Au12Ag3Cu (P4/mmm), neutral gold vacancy (site 3 of 5), 32-atom supercell | SOGGA11 | DOS near EF (about ±0.4 eV) 0.304 states/eV per atom
CuAuSn (I4/mmm), palladium replacing copper, 1 in every 10 substituted | hybrid DFT (HSE06) | DOS near EF (about ±0.4 eV) 0.256 states/eV per atom
Ba4Pt2CuAu (R3m), 1 + 1 superlattice | rVV10 | DOS near EF (about ±0.4 eV) 0.728 states/eV per atom